First-principles data

compound & space group & theory & remark & result \\
\hline
triclinic Mn$_{12}$O$_{7}$F$_{17}$ & P1 & r2SCAN+U & - & net magnetic moment 53.00 μB per formula unit \\
trigonal La$_{10}$Tl$_{3}$I$_{4}$ & P31m & r²SCAN & - & total magnetic moment per formula unit 2.20 μB \\
tetragonal carbon tetrachloride & I-42m & r2SCAN+rVV10 & - & total magnetic moment 0.00 μB/formula unit \\
monoclinic AgVO$_{4}$ & C2/c & r2SCAN+U & - & magnetic moment 0.00 μB per formula unit \\
orthorhombic LiCu$_{2}$BP$_{2}$O$_{8}$(OH)$_{2}$ & P2$_{1}$2$_{1}$2$_{1}$ & r²SCAN & - & total spin moment 0.00 μB/formula unit \\
monoclinic CoNi$_{9}$ & P2$_{1}$ & r²SCAN & - & net moment per formula unit 8.48 μB \\
Heusler TiCo$_{2}$Sn & - & GGA-PBEsol & - & total magnetic moment 1.99 μB/formula unit \\
tetragonal Cu$_{2}$InAlTe$_{4}$ & I-4 & r2SCAN+rVV10 & - & net magnetic moment 0.00 μB per formula unit \\
CdCl2-type nickel iodide & - & revTPSS & it relaxed far from the starting structure & net magnetic moment 2.00 μB per formula unit \\
monoclinic AgTa$_{3}$V$_{2}$O$_{13}$ & Cm & r2SCAN+rVV10 & - & net moment 0.00 μB/formula unit \\
trigonal RbPuSnI$_{6}$ & P312 & r2SCAN+rVV10 & - & total spin moment 5.00 μB/formula unit \\
PbFCl-type gadolinium oxychloride & - & GGA-PBEsol & other calculations of this phase find no net moment & total magnetic moment per formula unit 7.00 μB \\